{"compound": "ullmannite-type PdSbS", "space_group": "P213", "method": "r²SCAN+rVV10", "elongation of the equilibrium shape": 1, "flatness of the equilibrium shape": 1, "mean surface energy of the equilibrium shape [J/m²]": 0.733, "formation energy of a 5 nm particle [eV per atom]": -0.333}
{"compound": "KCdCl2Br", "space_group": "P4/mmm", "method": "LDA (VWN)", "mean electron mass [electron masses]": 0.20}
{"compound": "AuPuI6", "space_group": "P-1", "method": "r²SCAN+rVV10", "sizes of spin moments (with spin-orbit coupling, Pu) [μB]": 4.81}
{"compound": "RbYIn2Cl6", "space_group": "R3", "method": "HSE06", "lattice constant a [Å]": 7.871, "lattice constant c [Å]": 20.00, "density [g/cm³]": 2.864, "mean distance to the nearest neighbour [Å]": 2.806}
{"compound": "SrCr2As2", "space_group": "I4/mmm", "method": "r2SCAN", "states at the Fermi level [per eV per atom]": 0.51}
{"compound": "ordered Hf0.75Zr0.25O2", "space_group": "P-1", "system": "O vacancy defect (Vac_O), 2i, frac. coords. 0.43 0.35 0.83, growth conditions minimizing the defect's E_form", "method": "r²SCAN with HSE06 band edges", "remark": "further charges may be stable", "formation energy with Fermi level at valence band top (charge +2) [eV]": -6.20, "formation energy with Fermi level at valence band top (charge +1) [eV]": -2.73, "formation energy with Fermi level at valence band top (charge 0) [eV]": 1.31}
{"compound": "La3Cu6Ga5", "space_group": "Immm", "method": "r2SCAN", "states at the Fermi level per eV per atom of its element (La 5d)": 1.04, "states at the Fermi level per eV per atom of its element (La 4f)": 0.097, "states at the Fermi level per eV per atom of its element (Cu 3d)": 0.15, "states at the Fermi level per eV per atom of its element (Ga 4s)": 0.057, "states at the Fermi level per eV per atom of its element (Ga 4p)": 0.66}
{"compound": "D03 Mn3Si", "method": "r2SCAN", "mean on site force constant (Mn) [N/m]": 201, "mean on site force constant (Si) [N/m]": 132}
{"compound": "Zr4AlGe7", "space_group": "I-4m2", "method": "r2SCAN", "shear modulus [GPa]": 83.3, "Young's modulus [GPa]": 202, "Poisson ratio": 0.21, "density [g/cm³]": 6.87, "hydrostatic bulk modulus [GPa]": 116, "universal anisotropy index": 0.21}
{"compound": "Hf3ZrCN3", "space_group": "Pm-3m", "method": "r2SCAN", "lowest optical phonon at the zone centre (negative if imaginary) [cm⁻¹]": 151.2}
{"compound": "Ta3TiMn8In4", "space_group": "Pm-3m", "method": "PET-OMat-S (machine-learned potential)", "bulk modulus [GPa]": 100}
{"compound": "AgGa(IO3)4", "space_group": "P-1", "method": "r²SCAN+rVV10", "elastic constant (C45) [GPa]": 3.9, "elastic constant (C46) [GPa]": 1.5, "elastic constant (C56) [GPa]": -7.7}